Calculated properties

Within DFT (LDA), GeScSbSe (space group #156) (remark: without LO-TO splitting) is found to have a highest optical phonon frequency at Γ of 293 cm⁻¹. Within r2SCAN+U, WCrCoO<sub>6</sub> (space group #102) is found to have an electric field gradient V<sub>zz</sub> at Co of 1.69 ×10²¹ V/m², an asymmetry parameter of the electric field gradient at Co of 0.49, a Co NQCC (absolute value) of 17.1 MHz, a highest zero-field quadrupole resonance frequency of the Co nuclei of 3.58 MHz, an electric field gradient V<sub>zz</sub> at Cr of -0.42 ×10²¹ V/m² and an asymmetry parameter of the electric field gradient at Cr of 0.83. CsFr<sub>3</sub>Br<sub>4</sub>F<sub>4</sub> (space group #38) was studied in PET-MAD-S 1.6 (machine-learned potential), where its lowest q = 0 optical phonon frequency ν<sub>opt</sub> (minus sign if imaginary) equals 25.23 cm⁻¹. BaMgVF6 (space group P21/c) was studied in r2SCAN+U, where its formation energy equals -3.7 eV atom⁻¹. Within r2SCAN+rVV10, AuCdCsTe<sub>2</sub> (space group #67) is found to have a formation energy of -0.7 eV atom⁻¹. Within HSE06 + SOC, K4ZnAs2 (space group R-3m, no. 166) is found to have an a-axis Seebeck coefficient α<sub>a</sub> (undoped, T = 900 K) of -670 μV K⁻¹ and an intrinsic Seebeck coefficient along the c axis at 900 K of -770 μV K⁻¹. Within r2SCAN + SOC, NaAuS3 (space group C2/c) is found to have a SOC-induced valence-band spin splitting of 0.00 meV, a valence-band linear Rashba/Dresselhaus spin-splitting coefficient of 0.00 eV Å, a conduction-electron spin splitting of 0.00 meV and a linear spin-splitting coefficient of the conduction band of 0.00 eV Å. CuHg2GaTe3S (space group Cm) was studied in DFT (LDA), where its average volume per atom equals 28 Å³/atom. N-Nb2O5 (space group C2/m) was studied in DFT (r2SCAN), where its electron effective mass m* equals 0.69 m_e. Experimentally, Nb2O5 (phase not stated) has an electron mass of 3 m_e (density-of-states). Within B3LYP, Ag2ZnSiSSe3 (space group Cm) (-1.2% biaxial strain in the (001) plane) is found to have a calculated VBM–CBM gap of 2.3 eV. Fe2Ni9Rh (space group P4/mmm) was studied in DFT (r2SCAN), where its absorption cross section per particle volume (C<sub>abs</sub>/V) for a small sphere immersed in water, 400 to 700 nm equals 11 μm²/μm³ and its absorption cross section per particle volume (C<sub>abs</sub>/V) for a small sphere immersed in water, 700 to 1350 nm equals 3.6 μm²/μm³. Within DFT (r2SCAN), Au<sub>4</sub>LaCa<sub>2</sub>Sr (space group #166) is found to have a Re ε<sub>r</sub> at 633 nm wavelength of -8.2 and an imaginary permittivity ε″ at 633 nm of 6.7. Zn<sub>3</sub>Hg<sub>3</sub>SSe<sub>5</sub> (space group #156) was studied in DFT (LDA), where its calculated VBM–CBM gap equals 0.0 eV. Within r2SCAN+rVV10, orthorhombic Cu<sub>3</sub>Sn(001)/cubic aluminum phosphide (100), lattice match 2 is found to have a shortest interfacial contact distance of 2.23 angstrom and an interface dipole potential of -1.03 eV. Within DFT (r2SCAN), Co<sub>5</sub>V<sub>4</sub>As<sub>5</sub> (space group #82) is found to have an rms vibrational amplitude of vanadium in the c direction at 298 K of 0.059 angstrom, an rms thermal displacement of V atoms normal to the c axis at 298 K of 0.059 angstrom, an rms vibrational amplitude of cobalt in the c direction at 298 K of 0.060 angstrom, an rms thermal displacement of Co atoms normal to the c axis at 298 K of 0.060 angstrom, an rms vibrational amplitude of arsenic in the c direction at 298 K of 0.063 angstrom and an rms thermal displacement of As atoms normal to the c axis at 298 K of 0.062 angstrom. Be<sub>3</sub>ZnTe<sub>4</sub> (space group #215) was studied in DFT (r2SCAN), where its net spin moment equals 0.0 μ_B/atom. Pt<sub>7</sub>Nd<sub>3</sub>Sb<sub>4</sub> (space group #12) was studied in DFT (r2SCAN), where its density of states at the Fermi level equals 0.45 per eV per atom. Within r2SCAN with HSE06 band edges, Y vacancy in delafossite YCuO2 (space group R-3m) (in the growth that favours it most) (remark: further charges may be stable) is found to have a formation energy for E<sub>F</sub> in the middle of the band gap of 1.57 eV. Holes in Zn<sub>2</sub>MgO<sub>3</sub> (space group #71) was studied in r2SCAN + SOC, where its Seebeck coefficient (1e+18 cm⁻³ doping, 900 K) equals 860 μV K⁻¹, its Seebeck coefficient (1e+19 cm⁻³ doping, 900 K) equals 662 μV K⁻¹, its Seebeck coefficient (1e+20 cm⁻³ doping, 900 K) equals 464 μV K⁻¹ and its Seebeck coefficient (1e+21 cm⁻³ doping, 900 K) equals 271 μV K⁻¹. Within r2SCAN with HSE06 band edges, vanadium replacing Zn in Zn<sub>5</sub>TeSe<sub>4</sub> (space group #119) (Wyckoff position 4e at (0, 0, 0.19)) is found to have a no. of unpaired e⁻ (charge +1) of 2 and a no. of unpaired e⁻ (charge 0) of 3. Within DFT (r2SCAN), Ga<sub>2</sub>Cu<sub>4</sub>Hf<sub>3</sub> (space group #12) is found to have a Hf 5d partial density of states at the Fermi level per eV per Hf atom of 1.01, a Cu 3d partial density of states at the Fermi level per eV per Cu atom of 0.15, a Ga 4s partial density of states at the Fermi level per eV per Ga atom of 0.010 and a Ga 4p partial density of states at the Fermi level per eV per Ga atom of 0.28. Cr<sub>2</sub>BaO<sub>4</sub> (space group #59) was studied in r2SCAN+U, where its electron occupation of the 5p subshell per barium atom equals 5.8, its mean energy of the filled barium 5p states measured from the valence band edge equals -11.98 eV, its electron occupation of the 3d subshell per chromium atom equals 4.1, its mean energy of the filled chromium 3d states measured from the valence band edge equals -2.16 eV, its electron occupation of the 2p subshell per oxygen atom equals 5.1 and its mean energy of the filled oxygen 2p states measured from the valence band edge equals -3.32 eV. Within r2SCAN+rVV10, VNiTe<sub>2</sub> (space group #64) is found to have a density of states at the Fermi level of 0.27 per eV per atom. scheelite-type hafnium germanate was studied in DFT (LDA), where its calculated VBM–CBM gap equals 4.2 eV. Within DFT (PBEsol), SnPb<sub>2</sub>SeTe<sub>2</sub> (space group #8) is found to have an average volume per atom of 31 Å³/atom. Al(111) on IrSi(011) (MnP structure) was studied in r2SCAN+rVV10 (remark: this method failed its lab check), where its ideal work of separation equals 2.61 J m-2, its W<sub>adh</sub> (upper limit 2 × metal surface energy) equals 2.06 J m-2 and its contact angle equals 0 degrees. ZnGaAl (space group I4mm) was studied in DFT (r2SCAN), where its absorption cross section per particle volume (C<sub>abs</sub>/V) for a small sphere immersed in water, 400 to 700 nm equals 2.8 μm²/μm³ and its absorption cross section per particle volume (C<sub>abs</sub>/V) for a small sphere immersed in water, 700 to 1350 nm equals 1.1 μm²/μm³. Within DFT (r2SCAN), W<sub>8</sub>RuSn<sub>7</sub>O<sub>32</sub> (space group #5) is found to have a maximum on-site magnetic moment of 2.64 μB, a volume magnetization μ<sub>0M</sub> of 0.00 T and a min(E<sub>non</sub>-FM) − E<sub>FM</sub> of -2 meV per magnetic atom. Within DFT (r2SCAN), Hg<sub>3</sub>Ag<sub>4</sub>KF<sub>12</sub> (space group #204) is found to have an absolute value of the spin moment μ<sub>S</sub> at the Ag site (SOC included) of 0.17 μB and a net spin magnetisation including spin-orbit coupling of 0.97 μB per formula unit. Within DFT (LDA), a (221)-oriented surface of Cd<sub>3</sub>Li (space group #221) is found to have a work function Φ of 4.2 eV. Within r2SCAN+rVV10 shifted to the HSE06 gap, BiBaLi (space group #194) is found to have a refractive index extrapolated to infinite wavelength of 3.13, an electronic part of the relative permittivity (ε<sub>el</sub>) of 9.79, a refractive index at a wavelength of 589 nm of 4.14, a long-wavelength Δn of 0.192, a birefringence Δn at 589 nm of 0.269 and a direct absorption onset at α = 1 μm⁻¹ of 1.19 eV. a-Hf<sub>0.67</sub>Y<sub>0.19</sub>Zr<sub>0.14</sub>O<sub>0.818</sub>N<sub>0.725</sub> was studied in r2SCAN+rVV10 (remark: a learned potential made the glass; this method failed its lab check; its conductivities tend to be low), where its Allen–Feldman κ at 100 K equals 0.417 W m⁻¹ K⁻¹, its Allen–Feldman κ at 150 K equals 0.563 W m⁻¹ K⁻¹, its Allen–Feldman κ at 200 K equals 0.673 W m⁻¹ K⁻¹, its Allen–Feldman κ at 250 K equals 0.753 W m⁻¹ K⁻¹, its Allen–Feldman κ at 400 K equals 0.880 W m⁻¹ K⁻¹ and its Allen–Feldman κ at 500 K equals 0.919 W m⁻¹ K⁻¹.